Compound, Symmetry, Method, Result
CaO8Sc4Sr, P-31m, DFT (PBEsol), conventional cell volume 225.1 Å³; number of atoms in the cell 14; volume per atom 16.08 Å³
Ba(IO3)2·H2O, C2/c, revPBE+D3, conventional cell volume (Z = 4) 730.6 Å³